First-principles data

CaMgGe (P4/nmm) by r2SCAN => shortest Mg–Ge bond length 2.78 Å, shortest Ca–Ge bond length 3.08 Å
Be2Se3TeZn2 (R3m) by PBEsol (remark: doubtful) => mean clamped-ion dielectric constant 7.211, long-wavelength index of refraction (isotropic average) 2.685
MnFeGa (Pnma) by r2SCAN => total magnetic moment per atom 1.91 μB/atom
InLa2O6Sc (P21/c) by evGW0@r2SCAN => calculated lowest direct bandgap 5.732 eV
CoNi2Ti6 (Amm2) by r2SCAN => ħω_p 2.23 eV, rms band velocity at the Fermi level 2.24 ×10⁵ m/s, interconnect figure of merit ρλ 24.5 ×10⁻¹⁶ Ω m², ħω_p,min 2.03 eV, ω_p,max 2.34 eV, ρλ product along the best axis 23.0 ×10⁻¹⁶ Ω m²
Ag6CaSn2 (P4/mmm) by MACE-MPA-0 (machine-learned potential) => G_VRH 12.08 GPa, VRH Young's modulus 33.88 GPa, elastic constant C11 84.74 GPa, elastic constant C12 26.44 GPa, elastic constant C13 60.01 GPa, elastic constant C33 81.51 GPa
umangite (Cu3Se2) by HSE06 => calculated band gap 0.00 eV
Al2SrTe4 (I4/m) by r2SCAN+rVV10 => mean atomic volume 34.0 Å³/atom
F11Fe6O (Cm) by r2SCAN+U => shortest Fe–O bond length 1.81 Å, shortest Fe–F bond length 1.98 Å
Co2FeZn (P4/mmm) by r2SCAN => reflectance (λ = 450 nm) 60 %, reflectance (λ = 550 nm) 58 %, reflectance (λ = 633 nm) 62 %, reflectance (λ = 650 nm) 63 %
Al2Hf6N (Fm-3m) by PBEsol+SOC => relative increase in electrical resistivity with temperature at room temperature 0.36 % per K, electrical resistivity at 77 K 38 μΩ·cm, ρ_wire (8 nm, 300 K, best of three axes) 230 μΩ·cm, current-weighted MFP at room temperature 1.4 nm, Drude momentum relaxation time at room temperature 5.2 fs, electronic thermal conductivity from the Wiedemann–Franz law at room temperature 3.6 W/mK
Be2Ta3 (P4/mbm) by r2SCAN => Ta 5d partial density of states at the Fermi level per eV per Ta atom 0.90
AgBiF4 (I41/amd) by PBEsol => harmonic average of the effective mass of holes over crystal directions 5.997 m0, G_VRH 21.49 GPa, VRH Young's modulus 59.22 GPa, elastic constant C11 108.5 GPa, elastic constant C12 63.92 GPa
H2NPa (Pmmn) by r2SCAN => electron DOS mass m_de 4.3 m0, effective density of states in the conduction band at room temperature 2.2e+20 cm⁻³, energy difference between the first and second conduction bands 0.08 eV, m_h 0.41 m0, m_h* (DOS) 0.70 m0, N_V (300 K) 1.5e+19 cm⁻³
Ag3Bi2NaNi4O24V6 (C2/c) by r2SCAN+U => modulus of rigidity 46 GPa, elastic modulus 121 GPa
AsCuSe3Tl (P21/m) by r2SCAN+rVV10 => resistivity–mean free path product along the worst axis 155 ×10⁻¹⁶ Ω m²
Be4Br6ClI (P1) by HSE06+D3 => calculated band gap 6.16 eV
cubic GaN(110)/SiC(110) (F-43m) heterojunction by HSE06 => valence-band edge of GaN above that of SiC -0.94 eV [experimental value: the interface of GaN with SiC: valence band offset 0.48 eV (in size, (0001) face, type II, capacitance-voltage)]
Ga8In3Zn3 (Immm) by r2SCAN => unscreened Drude plasma frequency ħω_p 6.95 eV, smallest principal Drude plasma energy ħω_p 6.31 eV, lowest plasmon energy 12.83 eV, −Re(ε)/Im(ε) at a wavelength of 633 nm 1.5, opaque-surface solar absorptance α_sol 14 %, visible light transmittance of a 10 nm film 9 %
half-Heusler BiLiMg (F-43m) by r2SCAN+rVV10 and r2SCAN => strongest infrared line wavenumber 204 cm-1, intensity of the strongest IR band 778 km/mol, combined IR intensity of all vibrational modes 929 km/mol, highest polar LO phonon frequency 279 cm-1
Ga2GeSe4 (Cccm) by r2SCAN => abs(C_Q) for Ge 9.36 MHz, position of the highest-frequency peak in the germanium NQR spectrum 1.51 MHz
BO3Y (Pnma) by r2SCAN => ΔE_hull 44 meV per atom, cohesive energy 7.10 eV atom⁻¹, ρ_calc 4.09 g/cc
monoclinic V2O5(001) with a rhombohedral Sb(01-15) overlayer by r2SCAN+rVV10 with HSE06 band edges (remark: this method failed a lab check: a barrier's change between two metals on one substrate) => electron barrier height 0.36 eV, hole barrier height 2.47 eV
In2SrY (P4/mmm) by r2SCAN => reflectance (λ = 450 nm) 67 %, reflectance (λ = 550 nm) 62 %, reflectance (λ = 633 nm) 60 %, reflectance (λ = 650 nm) 59 %
AuMg4Pd5 (P4/mmm), (110)-oriented surface, thickness t = 9.1 Å by PET-OMat-S (machine-learned potential) => surface energy γ 0.96 J/m²
Al3MnSc3Si2 (P-62m), neutral Mn-site vacancy (V_Mn), Mn-rich by r2SCAN => unrelaxed defect formation energy 1.33 eV, change in net magnetic moment 2.7 μB
ZnZr7 (Fm-3m) by r2SCAN => Zr 4d partial density of states at the Fermi level per eV per Zr atom 1.45, Zn 3d partial density of states at the Fermi level per eV per Zn atom 0.016
Au3CuZr2 (P4mm) by PBEsol => ΔE_f -0.51 eV atom⁻¹
La3MoO6 (R-3), T/K = 600 by r2SCAN+U => κ_lat 3.5 W/mK, isotopically pure lattice thermal conductivity 3.5 W/mK, κ_lat (grain size 100 nm) 2.5 W/mK, phonon thermal diffusivity 1.4 mm²/s, constant-volume heat capacity 2.40 MJ/(m³ K), anharmonic phonon linewidth as a percentage of phonon frequency (weighted by heat capacity) 4.5
a-O63.64La18.18Hf18.18, Si atom occupying a Hf site (Si_Hf) by HSE06 (remark: this method failed its lab check; a learned potential made the glass; the carrier often lies away from the defect) => σ[ε(+1/0)] over sites, level referenced to the VBM 0.10 eV, σ[ε(0/-1)] over sites, level referenced to the VBM 0.32 eV, σ[ε(-1/-2)] over sites, level referenced to the VBM 0.30 eV
boron atom replacing silicon at the interface between Ti(0001) and the 4H-SiC(0001) substrate, areal density 3.05 × 10¹⁴ cm⁻² by r2SCAN (remark: a lone dopant may differ; an idealized interface; this method failed its lab check on Si and Ge) => E(X_Si, interior of 4H-SiC) − E(X, main interface site) 2.04 eV, ΔE for Si-site substitution in atomic layer 5 of 4H-SiC, referenced to the main interface site 1.60 eV, relative energy of the substitutional impurity on the Si site in the third atomic layer of 4H-SiC, referenced to the main interface site 1.18 eV, E(Si site, 1st atomic layer of 4H-SiC) − E(main interface site) 0.00 eV
BaCl5KMn (C2/c) by r2SCAN+U+rVV10 => average volume of potassium atoms by Bader partitioning 22.9 Å3, average volume of barium atoms by Bader partitioning 27.8 Å3, average volume of manganese atoms by Bader partitioning 14.3 Å3, average volume of chlorine atoms by Bader partitioning 38.2 Å3